Simulation summary

compound & space group & functional & remark & magnetic moment [μB per formula unit] \\
\hline
BiIn2Te4 & I4/m & r2SCAN+rVV10 & - & 0.00 \\
AgRh2H2 & I4/mmm & DFT (r2SCAN) & the magnetic order is undecided & 1.03 \\